Crystal, Space group, Functional, Result
FePdSnGeS₄, "P2₁, no. 4", r2SCAN+rVV10, cell volume 1127 Å³; number of formula units Z 8; volume per atom 17.61 Å³
TiNbN₂, "P4/mmm, no. 123", WC, cell volume 40.40 Å³; number of formula units Z 1
Hf2Se3S, P-3m1, r2SCAN+rVV10, cell volume 294.3 Å³; number of atoms in the cell 12
TiPtCuIn, "F4̄3m, no. 216", DFT (LDA), cell volume 241.2 Å³; number of formula units Z 4